crystal; symmetry; functional; result
SnO2; Fddd, orthorhombic; BEEF-vdW; "unit cell volume (24 atoms) 343.7 Å³; volume per atom 14.32 Å³"
Mg(OH)F; Pnma, orthorhombic; r²SCAN+rVV10; "unit cell volume 140.6 Å³; number of formula units Z 4; volume per atom 8.790 Å³"